K2Na2Bi2Si2O7(CO3)2 [C2] by r2SCAN+rVV10 → interband spacing to the next-higher band at the electron band edge 0.43 eV, smallest separation ΔE_min to the next band for near-edge hole states 0.08 eV, hole effective mass in the lightest direction 1.60 m_e, magnitude of the exchange splitting of the valence band edge 0.00 eV, vertical energy spacing from the valence band edge to the next band below 0.08 eV
Al₃Be₂Zn₂Li₃S₁₀ [P1] by DFT-r2SCAN → interband spacing to the next-higher band at the electron band edge 0.30 eV, smallest separation ΔE_min to the next band for near-edge hole states 0.01 eV, hole effective mass in the lightest direction 1.12 m_e, hole effective mass in the heaviest direction 2.43 m_e, magnitude of the exchange splitting of the valence band edge 0.00 eV, vertical energy spacing from the valence band edge to the next band below 0.06 eV